Calculated properties

(H3O)(HF)F (space group P21/c); r²SCAN+rVV10; 44 component of the elastic stiffness tensor in Voigt notation 11.0 GPa; 55 component of the elastic stiffness tensor in Voigt notation 13.0 GPa; 66 component of the elastic stiffness tensor in Voigt notation 9.2 GPa; 15 component of the elastic stiffness tensor in Voigt notation -2.5 GPa; 25 component of the elastic stiffness tensor in Voigt notation -0.3 GPa; 35 component of the elastic stiffness tensor in Voigt notation -1.8 GPa
YAgS2O8 (space group #11); r2SCAN; 11 component of the elastic stiffness tensor in Voigt notation 81.3 GPa; 12 component of the elastic stiffness tensor in Voigt notation 33.4 GPa; 13 component of the elastic stiffness tensor in Voigt notation 25.6 GPa; 22 component of the elastic stiffness tensor in Voigt notation 151 GPa; 23 component of the elastic stiffness tensor in Voigt notation 48.5 GPa; 33 component of the elastic stiffness tensor in Voigt notation 47.0 GPa
SiSb (space group #12); r²SCAN+rVV10; 44 component of the elastic stiffness tensor in Voigt notation 19.9 GPa; 55 component of the elastic stiffness tensor in Voigt notation 16.0 GPa; 66 component of the elastic stiffness tensor in Voigt notation 28.2 GPa; 15 component of the elastic stiffness tensor in Voigt notation 12.4 GPa; 25 component of the elastic stiffness tensor in Voigt notation 6.6 GPa; 35 component of the elastic stiffness tensor in Voigt notation 13.9 GPa
CrF4 (space group #15); r²SCAN+U+rVV10; 44 component of the elastic stiffness tensor in Voigt notation 11.3 GPa; 55 component of the elastic stiffness tensor in Voigt notation 24.5 GPa; 66 component of the elastic stiffness tensor in Voigt notation 16.3 GPa; 15 component of the elastic stiffness tensor in Voigt notation -1.9 GPa; 25 component of the elastic stiffness tensor in Voigt notation 4.4 GPa; 35 component of the elastic stiffness tensor in Voigt notation -20.1 GPa
NiTa2Se4S2 (space group #12); r²SCAN+rVV10; 44 component of the elastic stiffness tensor in Voigt notation 17.7 GPa; 55 component of the elastic stiffness tensor in Voigt notation 17.5 GPa; 66 component of the elastic stiffness tensor in Voigt notation 8.9 GPa; 15 component of the elastic stiffness tensor in Voigt notation 2.3 GPa; 25 component of the elastic stiffness tensor in Voigt notation 3.7 GPa; 35 component of the elastic stiffness tensor in Voigt notation 21.3 GPa
RhCuCa3O6 (space group #15); r2SCAN; 46 component of the elastic stiffness tensor in Voigt notation 1.4 GPa
Al3AuPd2Hf3 (space group #189); r2SCAN; 11 component of the elastic stiffness tensor in Voigt notation 220 GPa; 12 component of the elastic stiffness tensor in Voigt notation 89.5 GPa; 13 component of the elastic stiffness tensor in Voigt notation 143 GPa; 33 component of the elastic stiffness tensor in Voigt notation 183 GPa; 44 component of the elastic stiffness tensor in Voigt notation 84.9 GPa
Pt3RhV2 (space group #25); r2SCAN; 44 component of the elastic stiffness tensor in Voigt notation 161 GPa; 55 component of the elastic stiffness tensor in Voigt notation 68.3 GPa; 66 component of the elastic stiffness tensor in Voigt notation 155 GPa
Zr2CoCuZn (space group P21/m); r2SCAN; 46 component of the elastic stiffness tensor in Voigt notation 7.8 GPa
CoTiP (space group #11); r2SCAN; 44 component of the elastic stiffness tensor in Voigt notation 145 GPa; 55 component of the elastic stiffness tensor in Voigt notation 141 GPa; 66 component of the elastic stiffness tensor in Voigt notation 144 GPa; 15 component of the elastic stiffness tensor in Voigt notation -6.2 GPa; 25 component of the elastic stiffness tensor in Voigt notation 1.0 GPa; 35 component of the elastic stiffness tensor in Voigt notation 4.7 GPa
Ga3In8 (space group #12); r2SCAN (remark: elastically unstable); 46 component of the elastic stiffness tensor in Voigt notation -2.7 GPa
ScCuCaTe3 (space group #63); r²SCAN+rVV10; 44 component of the elastic stiffness tensor in Voigt notation 0.0 GPa; 55 component of the elastic stiffness tensor in Voigt notation 26.9 GPa; 66 component of the elastic stiffness tensor in Voigt notation 34.8 GPa